Formula; Space group; Method; Formation energy [eV per atom]
Sr2ZnS3; Pnma, no. 62; r2SCAN+rVV10; -2.0
ScCr2B4; Immm; r²SCAN; -0.6
TmAu2; I4/mmm; HSE; -0.9
WMo2; Fmmm, no. 69; r²SCAN; 0.0
CaMo3Tc3Ge6; P6mm; r²SCAN; -0.1
BeZnGe2As4; I-42m, no. 121; r²SCAN; -0.2
TaMo4C; P4/nmm, no. 129; r²SCAN; -0.2
Sn6PoSe5; C2/m, no. 12; r2SCAN+rVV10; -0.4